With r2SCAN+rVV10, we obtain for triclinic Sr2C3ON4(CO3) [P1, No. 1] a mean atomic volume of 12 Å³/atom.
Calculations on O3-NaScO2 with DFT (PBEsol) yield a hole effective mass (harmonic mean over directions) of 0.970 m_0.